r²SCAN gives LiCuMg2O4 [#15] an electron mass 15° off the a-axis of 0.48 m_0, an effective electron mass in the b direction of 0.82 m_0 and an electron effective mass at 15° from the normal to the ab plane of 4.3 m_0.
r²SCAN predicts that K2PbF4 [Pbam] has an electron effective mass along [001] of 0.59 m_0, an electron m* (∥ a) of 0.92 m_0 and an effective electron mass in the b direction of 2.9 m_0.
r2SCAN+rVV10 predicts that C6H14F4HfN2O2 [C2/c] has an electron effective mass m_e* at 6° to [101] of 28 m_0.
r2SCAN+rVV10 predicts that LaAgMgTe3 [#11] has an electron m* (∥ a) of 0.20 m_0, an effective electron mass in the b direction of 0.44 m_0 and a conduction-band effective mass normal to the (001) plane of 2.2 m_0.
r²SCAN gives BaGa2GeS6 [#1] an electron effective mass m_e* at 23° to [111] of 0.62 m_0, an electron effective mass m_e* at 17° to [11−1] of 1.7 m_0 and an electron effective mass m_e* at 16° to [1−10] of 3.3 m_0.
r2SCAN+rVV10 predicts that 2H-VSe2 has an ab-plane effective electron mass of 0.86 m_0 and an electron effective mass along [001] of 48 m_0.
r2SCAN+rVV10 gives NaMgScCl6 [#163] an ab-plane effective electron mass of 12 m_0.
r2SCAN+rVV10 predicts that BiSbTe3 [#160] has an ab-plane effective electron mass of 0.13 m_0 and an electron effective mass along [001] of 0.50 m_0.